{"formula": "AgAlS₂", "sg": "R3m", "xc": "r²SCAN", "density [g/cm³]": 4.48, "experiment": "AgAlS2 (chalcopyrite, I-42d): density 3.94 g/cm³"}
{"formula": "LuHfZr2", "sg": "Cmmm", "xc": "PET-MAD-S 1.6 (machine-learned potential)", "shear modulus (Hill average) [GPa]": 21.65, "Young's modulus (Hill average) [GPa]": 58.87, "Poisson's ratio (Hill average)": 0.359, "longitudinal speed of sound in a polycrystal [km/s]": 3.271, "transverse speed of sound in a polycrystal [km/s]": 1.532, "elastic Debye temperature [K]": 177.7}
{"formula": "RbCo₂CrCl₈", "sg": "R-3", "xc": "r2SCAN+U+rVV10", "Curie temperature [K]": 45, "mean field temperature [K]": 79, "Curie Weiss temperature [K]": -72, "magnon bandwidth [meV]": 20, "spin wave stiffness [meV Å²]": 75, "exchange stiffness [pJ/m]": 0.31}
{"formula": "HfZrO₄", "sg": "Pc", "case": "complex of a tantalum atom occupying a hafnium lattice site and an aluminum atom occupying a zirconium lattice site (Ta_Hf–Al_Zr), ordered alloy", "xc": "HSE06", "binding energy (positive if they attract) (Fermi level at mid-gap) [eV]": 0.34, "binding energy (positive if they attract) (between neutral defects) [eV]": 3.96}
{"formula": "LiTl3Cl6", "sg": "P21/c", "xc": "r2SCAN+rVV10", "computed band gap [eV]": 1.9}
{"formula": "Ni₃Te₂", "sg": "R32", "xc": "r²SCAN", "resistivity times mean free path along worst axis [×10⁻¹⁶ Ω m²]": 19.3}
{"formula": "CuCr₄TiSe₈", "sg": "F-43m", "xc": "r²SCAN", "states at the Fermi level [per eV per atom]": 0.40}
{"formula": "Cs₂(PF₆)F₂", "sg": "C2/m", "xc": "r²SCAN", "field gradient Vzz (Cs) [×10²¹ V/m²]": -8.23, "field gradient's asymmetry (Cs)": 0.83, "quadrupole coupling size (Cs) [MHz]": 0.682, "highest NQR line (Cs) [MHz]": 0.135, "field gradient Vzz (P) [×10²¹ V/m²]": -1.09, "field gradient's asymmetry (P)": 0.08}
{"formula": "Pt₅AlP", "sg": "P4/mmm", "xc": "r²SCAN", "electrons per atom (filled shells, Pt 5d)": 8.9, "band centre from the Fermi level (filled shells, Pt 5d) [eV]": -3.97, "electrons per atom (filled shells, Al 3p)": 2.1, "band centre from the Fermi level (filled shells, Al 3p) [eV]": -5.28, "electrons per atom (filled shells, P 3p)": 3.5, "band centre from the Fermi level (filled shells, P 3p) [eV]": -6.50}
{"formula": "Ti6AgSb2", "sg": "P-62m", "xc": "r²SCAN", "mean Bader basin volume (Ti) [Å³]": 13.3, "mean Bader basin volume (Ag) [Å³]": 26.0, "mean Bader basin volume (Sb) [Å³]": 29.9}
{"formula": "Cd4ZnTe5", "sg": "R3m", "xc": "HSE06", "lowest optical phonon at the zone centre (negative if imaginary) [cm⁻¹]": 22.85}
{"formula": "BiTi₈O₇(010) (Cmmm) with a Ta(111) (Im-3m) overlayer", "xc": "r2SCAN+rVV10", "work of separation [J/m²]": 2.71, "shortest distance across [Å]": 2.15, "contact potential [eV]": 0.627}